First-principles data

When Mg2Zn4SSe2Te3 (Pm) is calculated with MACE-MPA-0 (machine-learned potential), the shear modulus (VRH average) is 19.35 GPa, the isotropic Young's modulus in the Voigt–Reuss–Hill (VRH) scheme is 50.87 GPa, the maximum phonon frequency at Γ (simulation cell) is 309.9 cm^-1, the E_mix (ref. Zn₆SSe₂Te₃ and Mg₆SSe₂Te₃, both Pm) is 15.82 meV/atom, the VRH Poisson's ratio is 0.314 and the longitudinal acoustic velocity (polycrystalline average) is 3.996 km/s.
We ran DFT (r2SCAN) on VZn₂N₃ (Cmc2₁) (remark: without LO-TO splitting) and found that its highest-frequency Γ mode without LO–TO splitting is 835 cm^-1.
We ran DFT (r2SCAN) on Zr2Pt2GaP (I-42d) and found that its atomic volume is 19.2 Å^3/atom.
When SnGa₂BeP₄ (I4̄) is calculated with DFT (r2SCAN), the bulk modulus is 83 GPa.
We ran DFT (r2SCAN) on Ga₂FeS₄ (I4̄2m) (at T = 300 K) and found that its lattice thermal conductivity is 16 W/(m K), its κ_lat without phonon-isotope scattering is 17 W/(m K), its lattice thermal conductivity including grain-boundary scattering (100 nm grains) is 7.2 W/(m K), its lattice thermal diffusivity α_L is 9.3 mm²/s, its ρc_v is 1.76 MJ/(m³ K) and its heat-capacity-weighted anharmonic linewidth-to-frequency ratio in percent is 0.69.
When NaTlTeBr₄Cl₂ (C2) is calculated with DFT (PBEsol) (remark: doubtful), the electron effective mass m* is 0.85 mₑ.
When AuPd₆Fe (P4/mmm) is calculated with DFT (r2SCAN), the saturation magnetization is 0.52 T and the spin polarisation P(E_F) is -58 %.
We ran HSE06+SOC on ZrP2 (Pnma) and found that its undoped a-axis Seebeck coefficient at room temperature is -18 μV/K, its undoped a-axis Seebeck coefficient at 600 K is -32 μV/K, its undoped a-axis Seebeck coefficient at 900 K is -43 μV/K, its thermoelectric power of the undoped crystal parallel to the b axis at room temperature is 20 μV/K, its thermoelectric power of the undoped crystal parallel to the b axis at 600 K is 34 μV/K and its thermoelectric power of the undoped crystal parallel to the b axis at 900 K is 37 μV/K.
We ran r2SCAN+rVV10 with HSE06 band edges on F-43m GaAs(100) on I-42m Cu2CdGeSe4(001) and found that its valence band discontinuity ΔE_v (positive if higher in the film) is 0.96 eV and its conduction band discontinuity ΔE_c (positive if higher in the film) is 1.43 eV.
We ran DFT (PBEsol) on CaPN (P21/m) (on the lattice of CaAsN) and found that its average nearest-neighbor distance ⟨d_NN⟩ is 1.923 angstrom and its average distance from the P site to the atoms in its nearest-neighbour shell is 1.659 angstrom.
We ran SevenNet-0 (machine-learned potential) on Zn₂IrMg (P4/mmm) and found that its minimum optical phonon frequency ω_min at the Γ point (imaginary modes negative) is 109.2 cm^-1.
When La at the Zr position (La_Zr) in cubic perovskite ZrBaO₃ (site fraction 1/8) is calculated with PET-OMat-S (machine-learned potential), the substitution energy is 3.39 eV.